Calculated properties

[DFT (PBEsol)] B2 PdLi: cell volume V = 25.40 Å³, number of atoms in the cell = 2, volume per atom = 12.70 Å³
[MACE-MPA-0 (machine-learned potential)] yttrium niobate (YNbO₄) (C2/m): cell volume V = 381.4 Å³, number of atoms in the cell = 24
[PET-OMat-S (machine-learned potential)] BiPb₄SbBr₂ (P2/m): cell volume V = 282.2 Å³, number of formula units Z = 1
[DFT (LDA)] Y4SnSbS2 (P2/m): cell volume V = 190.6 Å³, number of atoms in the cell = 8
[DFT (r2SCAN)] ditungsten boride (W₂B) (I4/mcm): cell volume V (Z = 4) = 147.0 Å³
[SevenNet-0 (machine-learned potential)] Bi2Se3 (Pccn): cell volume V = 649.5 Å³, number of formula units Z = 4
[LAK] gold (Au): cell volume V (4 atoms) = 76.96 Å³
[DFT (r2SCAN)] sodium iodide (NaI) (Fm-3m): cell volume V = 268.4 Å³, number of atoms in the cell = 8
[vdW-DF3-opt2] niobium diboride (NbB₂) (I4₁/amd): cell volume V (Z = 4) = 110.6 Å³
[AM05] Rb₃TeF (Pm-3m): cell volume V = 170.7 Å³, number of atoms in the cell = 5
[DFT (PBEsol)] Pb3ZnSnGe4O14 (C2): cell volume V = 644.5 Å³, number of formula units Z = 2
[PET-OMAD-S (machine-learned potential)] GaCdRbBr₆ (P312): cell volume V (Z = 1) = 310.8 Å³